First-principles data

compound	space group	functional	E_f [eV atom⁻¹]
Y3PS2	Immm	r2SCAN	-2.19